Simulation summary

According to G0W0 from r2SCAN, LiHf3N4 [Pm-3m] has a lifetime of electrons at 2 eV by G0W0 of 7.4 fs, an inelastic mean free path of electrons at 2 eV by G0W0 of 7.8 nm, an inelastic mean free path of electrons at 5 eV by G0W0 of 1.4 nm, a lifetime of holes at 2 eV by G0W0 of 15.9 fs and an inelastic mean free path of holes at 2 eV by G0W0 of 5.6 nm.
At the PET-MAD-S 1.6 (machine-learned potential) level, U2Ta [P6/mmm] (remark: without LO-TO splitting) shows a highest zone-center phonon of 116 cm-1.
At the DFT (r2SCAN) level, K2UHfN4 [P2/m] shows an electron effective mass of 2.90 m_e.
At the PET-MAD-S 1.6 (machine-learned potential) level, HfSnS2Te2 [Imma] (biaxial ε_∥ = -1.2%, (001) plane) shows an energy relative to the unstrained cell of 1.683 meV/atom and a mean in-plane stress, positive in tension of -0.832 GPa.